| formula | symmetry | system | method | result |
|---|---|---|---|---|
| C$_{22}$H$_{24}$N$_{2}$NiO$_{8}$ | P$\bar{1}$ | - | r2SCAN+rVV10 | energy above the ground-state hull 151 meV per atom; E$_{coh}$ per atom 4.98 eV/atom; density 1.71 g/cm^3 |
| MnSO4 | P-1 | - | r2SCAN+U | average QTAIM charge of Mn 1.63 e; average QTAIM charge of S 4.08 e; average QTAIM charge of O -1.43 e |
| sodium lithium manganese chloride NaLiMnCl$_{6}$ | P312 | - | HSE06 | largest absolute integrated magnetization in any Mn atomic sphere 3.19 μB |
| Nb-Ni-Co compound NbNiCo$_{4}$ | F$\bar{4}$3m | - | HSE06 | average DOS within approximately ±0.2 eV of the Fermi level 0.587 states/eV per atom; spin polarization near the Fermi level -54.80 %; max. atomic spin moment m$_{s}$ 2.115 μB |
| Na3SmTb2S6 | C2/m | - | r2SCAN shifted to the HSE06 gap | static refractive index n(0) 2.23; optical dielectric constant 4.96; index of refraction n for 589 nm light 2.34; optical birefringence (λ → ∞) 0.119; Δn at 589 nm 0.148; V-number 15 |
| HfCo6Si4 | P-6m2 | - | r2SCAN | Hf 5d partial density of states at the Fermi level per eV per Hf atom 0.31; Co 3d partial density of states at the Fermi level per eV per Co atom 0.54; Si 3p partial density of states at the Fermi level per eV per Si atom 0.12 |
| barium titanium sulfide BaTiS$_{4}$ | C2/c | -2% isotropic strain within the (100) plane | PBEsol | average volume per atom 26 A^3/atom |
| rutile GeO2 | P42/mnm | - | r2SCAN | thermal-expansion term (dE_g/dT)_TE at 300 K -0.22 meV/K; ΔE$_{g}$ from zero-point lattice expansion -110 meV; ΔE$_{g}$(300 K) from thermal expansion (incl. zero-point) -142 meV |
| DyH$_{2}$(110) on Lu$_{2}$Ti$_{2}$O$_{7}$(110) | - | - | r2SCAN+rVV10 | smallest cross-interface atomic separation 1.95 Å; potential step due to the interface dipole -1.46 eV |
| In$_{2}$PbBr$_{2}$I$_{2}$ | C2/m | +2.4% (100) biaxial strain, out-of-plane dimension fixed | r2SCAN | lowest zone-centre optic mode frequency (negative when imaginary) 19.04 cm^-1; orientationally averaged electronic relative permittivity ε$_{r}$,∞ 5.511; directionally averaged long-wavelength refractive index 2.348 |
| La2FeRuGe2 | P-4m2 | 1 + 1 superlattice | v2-sregTM | average DOS within approximately ±0.4 eV of the Fermi level 0.800 states/eV per atom |
| FrLiCdS2 | I-4m2 | - | r2SCAN+rVV10 | energy above the ground-state hull 0.0 meV per atom; density 5.21 g/cm^3; spin-orbit-corrected formation energy per atom -1.255 eV/atom |
| KLaSe2 | R-3m | - | HSE06 | computed VBM–CBM gap 3.0 eV |
| TlICl | I4/mmm | - | r2SCAN+rVV10 | conduction-band density-of-states effective mass 1.1 m_0; conduction band effective density of states N$_{c}$ at 300 K 3e+19 cm⁻³; energy separation between the two lowest conduction bands 2.21 eV; hole effective mass m$_{p}$* 1.8 m_0; density-of-states mass m$_{d}$* for holes 6.3 m_0; 300 K effective density of valence-band states N$_{V}$ 3.9e+20 cm⁻³ |
| C$_{8}$H$_{28}$F$_{6}$N$_{2}$O$_{4}$V$_{2}$ | P$\bar{1}$ | at a pressure of 0.5 GPa | r2SCAN+D3(BJ) | average volume per atom 8 A^3/atom |
| RhTiSbO6 | P42nm | - | r2SCAN+U | ΔE$_{f}$ -2.0 eV/atom |